First-principles data

According to DFT-r2SCAN, Sc$_2$TeSe in P$\bar{6}$m2, No. 187 has an average Bader charge of Sc of 1.50 e, an average Bader charge of Te of -1.46 e and an average Bader charge of Se of -1.54 e.
According to DFT-r2SCAN, Sc$_3$Au$_4$Si$_2$ in C2/m, No. 12 has a real permittivity ε′ at 633 nm of 3.3 and an imaginary part of the dielectric function at 633 nm of 16.
At the DFT-r2SCAN level, SrPd$_3$Rh$_4$O$_{12}$ in Im$\bar{3}$, No. 204 shows a perceptual lightness L* of 65, a CIELAB red-green coordinate a* of -2, a b* (CIELAB color) of -8 and a colour coordinate C* (CIELAB) of 8.
At the r2SCAN+rVV10 and r2SCAN level, CuIn$_5$Se$_8$ in P$\bar{4}$2m, No. 111 (remark: signs depend on the cell's orientation) shows a piezoelectric modulus e$_{14}$ of -0.27 C/m2 and a piezoelectric modulus e$_{36}$ of -0.20 C/m2.
According to PET-MAD-S 1.6 (machine-learned potential), BeZnSi$_2$P$_4$ in Ama2, No. 40 has a polycrystalline transverse sound velocity of 4.411 km/s and an elastic Debye temperature θ$_D$ of 555.6 K.
At the DFT-r2SCAN level, PdPaS3 in P21/c shows a minimum palladium–sulfur bond distance d$_{min}$ of 2.34 Å and a minimum protactinium–sulfur bond distance d$_{min}$ of 2.62 Å.
At the DFT-r2SCAN level, ZnSn(BO3)2 in R-3 (at 300 K) shows a median mean free path of heat carriers of 40 nm, a median group velocity v$_g$ of the heat carriers of 3.8 km/s and a τ$_{median}$ of heat-conducting phonons of 9.1 ps.
According to DFT-HSE06, Ba$_3$OsN$_3$ in P6$_3$/m, No. 176 has a calculated smallest direct band-gap energy E$_g$,dir of 0.54 eV.